Simulation summary

Ho5Ir3 [P63/mcm, no. 193] | DFT (r2SCAN) (remark: 4f levels left out) | calculated band gap: 0.0 eV
MoO7Si2 [Cc, no. 9] | r2SCAN+U | rigidity modulus: 26 GPa | E: 55 GPa
Nb3VW2 [P3m1, no. 156] | TM | volume: 16 Å3/atom
AsS3Te3Y8 [R-3m, no. 166] | r2SCAN+rVV10 | real part of the dielectric constant at a wavelength of 633 nm: 0.18 | absorptive part ε2 of the complex permittivity for 633 nm light: 11
STi2Zr [Cmcm, no. 63] | DFT-PBEsol | wavenumber of the lowest-lying optical phonon at the Brillouin zone centre (negative if imaginary): 122.5 1/cm
GeMnRhTi [F-43m, no. 216] | DFT (r2SCAN) | rigidity modulus: 117 GPa | E: 298 GPa | ν: 0.28 | calculated density: 8.81 g/cc | bulk modulus under hydrostatic loading: 223 GPa | universal anisotropy factor AU: 0.00
interface between a-GaLaO3 and GaN | r2SCAN with hybrid band edges (remark: a learned potential made the glass; this method failed a lab check: barrier for electrons) | conduction band discontinuity ΔEc (positive if higher in the insulator): 1.244 eV
GaIr3V2 [P4/mmm, no. 123] | DFT (LDA) | density of states within about 0.2 eV of the Fermi energy: 0.816 states/eV per atom